DFT results

1. Pd5Ga3 [No. 55]: DFT-r2SCAN Pd 4d PDOS per atom integrated over occupied states 9.3, centre of gravity of the occupied Pd 4d states with respect to the Fermi energy -3.50 eV, Ga 4s PDOS per atom integrated over occupied states 1.1, centre of gravity of the occupied Ga 4s states with respect to the Fermi energy -7.33 eV, Ga 4p PDOS per atom integrated over occupied states 2.0, centre of gravity of the occupied Ga 4p states with respect to the Fermi energy -4.18 eV
2. URuB4 [No. 65], neutral boron-site vacancy (VB) (site 3 of 3), 24-atom cell, chemical potentials of the pure elements: DFT-PBEsol formation energy 1.58 eV
3. Co2RuSi2 [No. 139], biaxial ε_∥ = +2%, (001) plane: PBEsol+DMFT max. long-lived d moment (PM state) 0.415 μ_B, maximum equal-time d-shell moment 1.559 μ_B, mass enhancement m*/m 1.466
4. Cr2AlC MAX phase, dilute fluorine substituting for carbon (FC): DFT-r2SCAN enthalpy of dissolution per solute atom at saturation 4.23 eV, volume difference relative to the pure host 9.4 Å³ per solute atom
5. perovskite CaMoO3: DFT-r2SCAN width of the transparency window above the lowest plasmon 1.35 eV, photon-energy span of the hyperbolic band 1.04 eV, C* (CIE L*C*h) 61, L* colour parameter 64, CIE a* 4, b* (yellowness/blueness) 60
6. NaTlMnI6 [No. 149]: DFT-HSE06 maximum absolute site-projected moment within Mn spheres 4.59 μ_B
7. Rb2SnSeS2 [No. 12]: r2SCAN+rVV10 shortest Sn–S bond length 2.34 Å, shortest Sn–Se bond length 2.46 Å, shortest Rb–S bond length 3.21 Å
8. Sc4NbS8 [R-3m], (0001) surface: DFT-r2SCAN workfunction 4.11 eV